Calculated properties

ReP$_{3}$ [Pnma]; r2SCAN+rVV10; volume of the conventional unit cell (16 atoms): 246.7 Å³
LaPtNiAl [R3m]; r²SCAN; volume of the conventional unit cell (hexagonal axes, 12 atoms): 238.2 Å³